1. orthorhombic TiRh in #65: r²SCAN optical reflectivity R at 450 nm 49 %, optical reflectivity R at 550 nm 50 %, optical reflectivity R at 633 nm 57 %, optical reflectivity R at 650 nm 57 %